HfNi7 (space group Fm-3m)
functional: r2SCAN meta-GGA
B0: 199 GPa

ZnSn2Sb2 (space group Imma)
functional: r²SCAN+rVV10
B0: 49 GPa